First-principles data

Task: estimate the r2SCAN+U result for cubic Sr2CuSbO6 in Fm-3m.
Answer: volume of the conventional unit cell (40 atoms) 488.4 Å³